Simulation summary

[r²SCAN+rVV10] NbS2 contact to monolayer HfS2: work of separation without relaxation = 0.258 J m⁻², height of the monolayer above the substrate surface = 3.27 Å, work function Φ of the contact = 6.29 eV, E_vac(with sheet) − E_vac(without sheet) = -0.122 eV
[DFT (r2SCAN)] Ti3Sn (space group Pm-3m, No. 221): logarithmic volume derivative of the magnetic moment = 0.82, bulk modulus B = 109 GPa
[DFT (r2SCAN)] Sc2MnAuC (space group P4/mmm, No. 123), 4 GPa (remark: not the ground state): a = 4.488 Å, c-axis length = 3.885 Å, crystal density = 7.509 g/cm^3, mean nearest-neighbour (NN) spacing = 2.268 Å
[DFT (r2SCAN)] Zr3CuN (space group Cmcm, No. 63): formation energy per atom = -0.95 eV/atom